Computed values

We ran PBE+U on cubic V3AgBa4O12 in Im-3m and found that its volume of the unit cell is 544.4 Å³, its number of atoms in the cell is 40 and its volume per atom is 13.61 Å³.

We ran r2SCAN meta-GGA on trigonal RhRb3Cl6 in P-3m1 and found that its volume of the unit cell is 348.9 Å³ and its number of atoms in the cell is 10.

When rhombohedral Ca2P in R-3m is calculated with vdW-DF2, the volume of the unit cell (hexagonal axes) is 319.9 Å³ and the number of atoms in the cell is 9.

We ran MACE-MPA-0 (machine-learned potential) on NaCdCl3 in R-3 and found that its volume of the unit cell (hexagonal axes, 30 atoms) is 776.6 Å³.

When Ca2Sn2S5 in Cmc21 is calculated with r2SCAN+rVV10, the volume of the unit cell is 905.0 Å³ and the number of atoms in the cell is 36.

We ran r2SCAN meta-GGA on hexagonal Ba3IrC3N3 in P63/m and found that its volume of the unit cell (20 atoms) is 430.8 Å³.

When monoclinic C12H8N4Nd2O14 in C2/c is calculated with r2SCAN+rVV10, the volume of the unit cell (160 atoms) is 1838 Å³.

When cubic Be4CuCo in F-43m is calculated with DFT (PBEsol), the volume of the unit cell is 201.4 Å³ and the number of formula units Z is 4.

We ran HSE06 hybrid DFT on monoclinic CdNaSbS3 in C2/c and found that its volume of the unit cell (48 atoms) is 1154 Å³.

When cubic Si7Ge in P-43m is calculated with PET-MAD-S 1.6 (machine-learned potential), the volume of the unit cell is 163.7 Å³ and the number of formula units Z is 1.

When monoclinic AgBaAsSe3 in P21/m is calculated with DFT (PBEsol), the volume of the unit cell (12 atoms) is 296.0 Å³.

We ran rVV10 on trigonal Bi8Se3Te in P3m1 and found that its volume of the unit cell is 403.3 Å³ and its number of formula units Z is 1.

When tetragonal ordered LaW2Si0.5Ge1.5C in I4mm is calculated with r2SCAN+SOC, the volume of the unit cell is 403.7 Å³ and the number of atoms in the cell is 24.

When Ga3PSb2 in Imm2 is calculated with DFT (PBEsol), the volume of the unit cell is 304.9 Å³, the number of formula units Z is 2 and the volume per atom is 25.41 Å³.

We ran r2SCAN meta-GGA on La3BO3N2 in Pnma and found that its volume of the unit cell is 519.8 Å³ and its number of formula units Z is 4.

We ran BEEF-vdW on tetragonal Zn3NbMg2 in P4/mmm and found that its volume of the unit cell is 103.7 Å³, its number of atoms in the cell is 6 and its volume per atom is 17.28 Å³.

When Mg4WSiO8 in P3m1 is calculated with PET-OMAD-S (machine-learned potential), the volume of the unit cell (Z = 1) is 156.0 Å³.

When α-MnAs is calculated with OFR2, the volume of the unit cell (Z = 2) is 63.32 Å³.

When orthorhombic ZrCaSi2 in Amm2 is calculated with DFT (PBE), the volume of the unit cell (8 atoms) is 160.7 Å³.

When cubic PdRuP in F-43m is calculated with SOGGA, the volume of the unit cell is 167.4 Å³ and the number of formula units Z is 4.

We ran SevenNet-0 (machine-learned potential) on tetragonal TaScP2 in P4/mmm and found that its volume of the unit cell is 68.08 Å³ and its number of formula units Z is 1.

When orthorhombic Au3InO2 in Pmma is calculated with optB88-vdW (remark: doubtful: it relaxed to a cell whose proportions differ from the given one's by over 8%), the volume of the unit cell is 234.5 Å³ and the number of atoms in the cell is 12.

We ran r2SCAN meta-GGA on TlBi2O4Br in P4/mmm and found that its volume of the unit cell (8 atoms) is 140.1 Å³.

When hexagonal ordered WSe1.5Te0.5 in P-6m2 is calculated with r2SCAN+rVV10, the volume of the unit cell (12 atoms) is 263.2 Å³ and the volume per atom is 21.94 Å³.